| formula | space group | case | functional | surface energy γ [J m⁻²] |
|---|---|---|---|---|
| LuMnAsTe | P4/nmm | (111)-oriented surface | r2SCAN+rVV10 | 0.9 |